Y5ZrIr6 intermetallic (space group Cmmm, #65) by r²SCAN => resistivity–mean free path product along the worst axis 27.4 ×10⁻¹⁶ Ω m²
TiSnS4 (space group P2/m) by optB88-vdW => calculated energy band gap 0.00 eV
ordered LaAs0.2P0.8 (space group Immm, #71) by r2SCAN+rVV10 => K/G 1.61, longitudinal sound velocity 5.15 km/s, v_t 3.00 km/s, Debye velocity 3.33 km/s, Debye temperature T_D 327 K, minimum lattice thermal conductivity 0.67 W/m-K
La3AgSiSe7 (space group P63, #173) by r²SCAN => average net Bader charge per Ag atom 0.15 e, average net Bader charge per La atom 1.88 e, average net Bader charge per Si atom 2.24 e, average net Bader charge per Se atom -1.15 e
calcium magnesium sulfide CaMgS2 (space group R-3m, #166) by AFQMC on cohesion (against r2SCAN) => cohesive energy correction ΔE_coh from AFQMC -0.05 eV per atom
Mg2AgAu9 intermetallic (space group P4/mmm, #123) by r²SCAN => Ag 4d projected DOS at the Fermi level (states/eV per Ag atom) 0.030, Au 5d projected DOS at the Fermi level (states/eV per Au atom) 0.088
Ba2Ge2Te5 (space group Pna21), I on Te's site, site 4a at 0.08 0.7 0.55 by r2SCAN+rVV10 with HSE06 band edges => number of unpaired electrons (q = +1) 0.00, number of unpaired electrons (q = 0) 1, number of unpaired electrons (q = -1) 0.00
sodium zinc phosphide Na4ZnP2 (space group R-3m, #166) by r2SCAN+rVV10 => avg. Bader vol. (Na) 11.0 Å³, avg. Bader vol. (Zn) 29.6 Å³, avg. Bader vol. (P) 48.9 Å³